Calculated properties

AlAuTe2 (Ibam), Sb incorporated on the Te sublattice (Sb_Te) / HSE / transition level above valence band (+1/0): 0.04 eV / transition level below conduction band (+1/0): 1.37 eV / transition level above valence band (0/-1): 0.07 eV / transition level below conduction band (0/-1): 1.33 eV
AgCl6W (P-1) / r2SCAN+U+rVV10 / site moments (W): 0.66 μB